Computed values

We ran r²SCAN on Hf3Zr2N4 [#12] (-1.2% biaxial strain in the (001) plane) and found that its longest N bond length in the first coordination shell is 2.404 Å and its strain perpendicular to the (001) plane is 0.925 %.